Calculations on monoclinic RbLiUBr5 (C2/c) with r2SCAN+U yield a volume of the conventional unit cell of 1208 Å³ and a number of atoms in the cell of 32. Calculations on monoclinic GeSiC (Cm) with DFT (r2SCAN) yield a unit cell volume of 170.4 Å³, a number of atoms in the cell of 12 and a volume per atom of 14.20 Å³. With rVV10, we obtain for triclinic Y2Ga2ICl7 (P1) a cell volume (12 atoms) of 374.8 Å³. With WC, we obtain for LiHfPdGa (F-43m) a conventional cell volume of 243.5 Å³ and a number of atoms in the cell of 16. With SevenNet-0 (machine-learned potential), we obtain for monoclinic SnPb2GeSe2S2 (Pm) a volume of the unit cell of 220.5 Å³ and a number of formula units Z of 1. Calculations on Pt3Bi4 (C2/m) with r2SCAN+rVV10 yield a unit cell volume (14 atoms) of 343.4 Å³. With DFT (r2SCAN), we obtain for Sr3Al2O6 (R-3m) a volume of the conventional unit cell (hexagonal axes, Z = 9) of 1521 Å³ and a volume per atom of 15.36 Å³. Calculations on tetragonal SrPd2Ge2 (I4/mmm) with DFT (r2SCAN) yield a volume of the unit cell of 199.0 Å³ and a number of formula units Z of 2. With r2SCAN+U+rVV10, we obtain for monoclinic Pb2Mn5O12 (C2/m) a unit-cell volume (38 atoms) of 496.7 Å³ and a volume per atom of 13.07 Å³. With DFT (r2SCAN), we obtain for RbZr3C2O2 (R-3m) a cell volume V (hexagonal axes) of 340.8 Å³, a number of formula units Z of 3 and a volume per atom of 14.20 Å³. Calculations on Pb3TiZr2O9 (Cmmm) with DFT-PBEsol yield a conventional cell volume of 407.5 Å³ and a number of atoms in the cell of 30. Calculations on tetragonal CaCoF4 (I41/a) with r2SCAN+U yield a unit cell volume (24 atoms) of 300.2 Å³.